Calculated properties

We ran r²SCAN on Ta2Mn3Co in No. 166 and found that its magnetisation is 1.06 T and its spin polarisation at Fermi level is 9 %.
When ordered MgTe0.5S0.5 in No. 160 is calculated with r2SCAN+rVV10, the isochoric specific heat at 298 K is 0.437 J/(g K).